r2SCAN+rVV10 with HSE06 band edges gives R-3m YOF(01-12) on Pnma Ca3SiO(110), fit 2 a ΔEv (YOF relative to Ca3SiO) of -5.20 eV and a ΔEc (YOF relative to Ca3SiO) of 0.910 eV.
r2SCAN+rVV10 with HSE06 band edges predicts that Fm-3m HfO2(111) on F-43m BP(110) has a ΔEv (HfO2 relative to BP) of -2.84 eV and a ΔEc (HfO2 relative to BP) of 0.65 eV.